Within r²SCAN+U, Cs2PuCl4 (space group I4/mmm) is found to have a volume of the unit cell (14 atoms) of 548.4 Å³. Ca2Cu6As5 (space group C2/m) was studied in r2SCAN meta-GGA, where its volume of the conventional unit cell (26 atoms) equals 441.2 Å³ and its volume per atom equals 16.97 Å³.